DFT results

BaTe₃ (No. 113), missing tellurium atom (VTe), site 4e at 0.2 0.7 0.5, in the growth that favours it most by r2SCAN+rVV10 with HSE06 band edges (remark: further charges may be stable) -> formation energy (charge +2, Fermi level at VBM) 0.26 eV, formation energy (charge 0, Fermi level at VBM) 0.94 eV, formation energy (charge -1, Fermi level at VBM) 2.33 eV, formation energy (charge -2, Fermi level at VBM) 3.48 eV
Cu₃Ga₃Te₄Se₂ (No. 5), antisite tellurium on the selenium sublattice (TeSe), site 2b at 0 0.75 0.5, in the growth that favours it most by r2SCAN+rVV10 with HSE06 band edges -> formation energy (charge 0, Fermi level at VBM) -0.09 eV
Cu₂BeSiS₄ (No. 121), missing beryllium atom (VBe), in the growth that favours it most by r2SCAN with HSE06 band edges (remark: further charges may be stable) -> formation energy (charge -2, Fermi level at VBM) 2.82 eV
GaAl₇N₈ (No. 8), missing aluminum atom (VAl), site 4b at 0.33 0.25 0.17, in the growth that favours it most by r2SCAN with HSE06 band edges (remark: further charges may be stable) -> formation energy (charge -2, Fermi level at VBM) 11.86 eV, formation energy (charge -3, Fermi level at VBM) 15.07 eV
MgHfMoO₆ (No. 102), missing hafnium atom (VHf), in the growth that favours it most by r2SCAN with HSE06 band edges (remark: further charges may be stable) -> formation energy (charge +1, Fermi level at VBM) 3.56 eV, formation energy (charge 0, Fermi level at VBM) 4.70 eV, formation energy (charge -1, Fermi level at VBM) 6.02 eV, formation energy (charge -2, Fermi level at VBM) 7.71 eV, formation energy (charge -4, Fermi level at VBM) 9.08 eV
TaTe₄I (No. 2), missing tellurium atom (VTe), site 2i at 0.12 0.33 0.67, in equilibrium with the phases into which the crystal would decompose by r2SCAN+rVV10 with HSE06 band edges (remark: further charges may be stable) -> formation energy (charge +2, Fermi level at VBM) 0.14 eV, formation energy (charge 0, Fermi level at VBM) 0.74 eV, formation energy (charge -2, Fermi level at VBM) 1.95 eV
2H delafossite YCuO₂, oxygen-site chlorine (ClO), in the growth that favours it most by r2SCAN with HSE06 band edges -> formation energy (charge +1, Fermi level at VBM) 0.62 eV, formation energy (charge 0, Fermi level at VBM) 3.16 eV, formation energy (charge -1, Fermi level at VBM) 5.89 eV
CaAlTaO₅ (No. 15), calcium-site lithium (LiCa), in the growth that favours it most by r2SCAN with HSE06 band edges -> formation energy (charge +2, Fermi level at VBM) 1.37 eV, formation energy (charge 0, Fermi level at VBM) 2.46 eV, formation energy (charge -1, Fermi level at VBM) 3.73 eV
K₂Zr(BO₃)₂ (No. 166), potassium-site neodymium (NdK), in the growth that favours it most by r2SCAN with HSE06 band edges (remark: further charges may be stable) -> formation energy (charge +2, Fermi level at VBM) -5.71 eV, formation energy (charge +1, Fermi level at VBM) -1.40 eV, formation energy (charge 0, Fermi level at VBM) 3.21 eV
15R-ZnS, zinc-site aluminum (AlZn), site 3a at 0 0 0.27, in the growth that favours it most by r2SCAN with HSE06 band edges (remark: further charges may be stable) -> formation energy (charge +1, Fermi level at VBM) -1.98 eV, formation energy (charge 0, Fermi level at VBM) 1.41 eV, formation energy (charge -1, Fermi level at VBM) 5.18 eV
post-perovskite MgGeO₃, oxygen-site chlorine (ClO), site 8f at 0 0.37 0.56, in the growth that favours it most by r2SCAN with HSE06 band edges (remark: further charges may be stable) -> formation energy (charge +1, Fermi level at VBM) -0.32 eV, formation energy (charge -1, Fermi level at VBM) 9.14 eV
SnGeS₃ (No. 14), antisite sulfur on the germanium sublattice (SGe), in the growth that favours it most by r2SCAN+rVV10 with HSE06 band edges -> formation energy (charge +2, Fermi level at VBM) 1.92 eV, formation energy (charge +1, Fermi level at VBM) 2.63 eV, formation energy (charge 0, Fermi level at VBM) 3.07 eV, formation energy (charge -1, Fermi level at VBM) 3.74 eV, formation energy (charge -2, Fermi level at VBM) 4.58 eV
CuIn₂PS₂ (No. 119), interstitial hydrogen (Hᵢ), in the growth that favours it most by r2SCAN with HSE06 band edges -> formation energy (charge +1, Fermi level at VBM) 0.74 eV, formation energy (charge 0, Fermi level at VBM) 1.70 eV, formation energy (charge -1, Fermi level at VBM) 3.10 eV
CdZn₂S₃ (No. 9), antisite zinc on the cadmium sublattice (ZnCd), in the growth that favours it most by r2SCAN with HSE06 band edges -> formation energy (charge +2, Fermi level at VBM) 0.79 eV, formation energy (charge 0, Fermi level at VBM) 0.03 eV
Cu3N (Pm-3m), interstitial N, in equilibrium with the phases into which the crystal would decompose by r2SCAN with HSE06 band edges (remark: further charges may be stable) -> formation energy (charge +1, Fermi level at VBM) 3.45 eV
Ba₂MgB₆O₁₂ (No. 148), missing magnesium atom (VMg), in the growth that favours it most by r2SCAN with HSE06 band edges -> formation energy (charge +2, Fermi level at VBM) 4.60 eV, formation energy (charge +1, Fermi level at VBM) 5.22 eV, formation energy (charge -1, Fermi level at VBM) 6.82 eV, formation energy (charge -2, Fermi level at VBM) 9.17 eV
SrIn₂S₄ (No. 70), strontium-site lanthanum (LaSr), site 8a at 0.12 0.12 0.12, in the growth that favours it most by r2SCAN+rVV10 with HSE06 band edges (remark: further charges may be stable) -> formation energy (charge +1, Fermi level at VBM) -1.83 eV
CaHfTi₂O₇ (No. 2), titanium-site aluminum (AlTi), site 2i at 0.37 0.13 0.75, in the growth that favours it most by r2SCAN with HSE06 band edges -> formation energy (charge -1, Fermi level at VBM) 2.28 eV
Tb₃ONSe₂ (No. 12), oxygen-site fluorine (FO), in the growth that favours it most by r2SCAN with HSE06 band edges (remark: further charges may be stable) -> formation energy (charge +1, Fermi level at VBM) -2.39 eV
LiCa2C3H (P4/mbm), Si on C's site, site 4g at 0.36 0.86 0, in the growth that favours it most by r2SCAN with HSE06 band edges -> formation energy (charge +1, Fermi level at VBM) 1.97 eV, formation energy (charge 0, Fermi level at VBM) 1.79 eV
YMgAlSe₄ (No. 74), antisite magnesium on the yttrium sublattice (MgY), in the growth that favours it most by r2SCAN+rVV10 with HSE06 band edges (remark: further charges may be stable) -> formation energy (charge 0, Fermi level at VBM) 0.81 eV, formation energy (charge -1, Fermi level at VBM) 1.22 eV
CdO (Fm-3m), interstitial Li, in the growth that favours it most by r2SCAN with HSE06 band edges -> formation energy (charge +1, Fermi level at VBM) -0.27 eV, formation energy (charge 0, Fermi level at VBM) 0.62 eV
cubic CsK₂Sb, missing potassium atom (VK), in the growth that favours it most by r2SCAN+rVV10 with HSE06 band edges (remark: further charges may be stable) -> formation energy (charge -1, Fermi level at VBM) 0.72 eV
chalcopyrite Ga₂AsP, phosphorus-site carbon (CP), in the growth that favours it most by r2SCAN with HSE06 band edges -> formation energy (charge 0, Fermi level at VBM) 2.15 eV, formation energy (charge -1, Fermi level at VBM) 2.18 eV
Sn₂TeSe₆ (No. 12), selenium-site fluorine (FSe), site 4i at 0.17 0 0.09, in the growth that favours it most by r2SCAN+rVV10 with HSE06 band edges (remark: further charges may be stable) -> formation energy (charge +1, Fermi level at VBM) 0.27 eV, formation energy (charge 0, Fermi level at VBM) 0.86 eV
Ag₂Al₂Se₃S (No. 5), missing aluminum atom (VAl), in the growth that favours it most by r2SCAN with HSE06 band edges -> formation energy (charge +2, Fermi level at VBM) 1.77 eV, formation energy (charge 0, Fermi level at VBM) 2.40 eV, formation energy (charge -1, Fermi level at VBM) 3.42 eV, formation energy (charge -2, Fermi level at VBM) 4.65 eV, formation energy (charge -3, Fermi level at VBM) 6.43 eV
PbTi₂O₆ (No. 12), missing lead atom (VPb), in equilibrium with the phases into which the crystal would decompose by r2SCAN with HSE06 band edges (remark: further charges may be stable) -> formation energy (charge +4, Fermi level at VBM) -1.35 eV, formation energy (charge +3, Fermi level at VBM) -0.27 eV, formation energy (charge +2, Fermi level at VBM) 1.10 eV, formation energy (charge +1, Fermi level at VBM) 2.28 eV, formation energy (charge 0, Fermi level at VBM) 3.55 eV, formation energy (charge -1, Fermi level at VBM) 5.60 eV
HgGa₄Sb₄Te (No. 160), gallium-site magnesium (MgGa), site 3a at 0 0 0.2, in the growth that favours it most by r2SCAN+rVV10 with HSE06 band edges -> formation energy (charge 0, Fermi level at VBM) 1.44 eV, formation energy (charge -1, Fermi level at VBM) 1.46 eV
InAl₂Sb₃ (No. 9), antisite indium on the aluminum sublattice (InAl), site 4a at 0.0 0.25 0.5, in the growth that favours it most by r2SCAN+rVV10 with HSE06 band edges -> formation energy (charge 0, Fermi level at VBM) 0.02 eV
NdEr3S6 (P21/m), Mg on Er's site, site 2e at 0.16 0.25 0.59, in the growth that favours it most by r2SCAN with HSE06 band edges (remark: further charges may be stable) -> formation energy (charge +1, Fermi level at VBM) 0.99 eV, formation energy (charge -1, Fermi level at VBM) 1.28 eV
SrTiO₃ (No. 167), strontium-site lithium (LiSr), in the growth that favours it most by r2SCAN with HSE06 band edges (remark: By its imaginary polar vibration the perfect crystal would distort at 0 K, and these numbers are for the undistorted form) -> formation energy (charge +1, Fermi level at VBM) 1.73 eV, formation energy (charge -1, Fermi level at VBM) 2.80 eV
CaAgP (No. 189), missing phosphorus atom (VP), site 1a at 0 0 0, in the growth that favours it most by r2SCAN with HSE06 band edges -> formation energy (charge +2, Fermi level at VBM) 2.05 eV, formation energy (charge +1, Fermi level at VBM) 1.20 eV, formation energy (charge 0, Fermi level at VBM) 1.34 eV